Calculated properties

monoclinic Ca2MgPd2 (C2/c)
functional: r2SCAN meta-GGA
stiffness coefficient c11: 88.0 GPa
stiffness coefficient c12: 37.4 GPa
stiffness coefficient c13: 45.6 GPa
stiffness coefficient c22: 80.8 GPa
stiffness coefficient c23: 40.0 GPa
stiffness coefficient c33: 89.7 GPa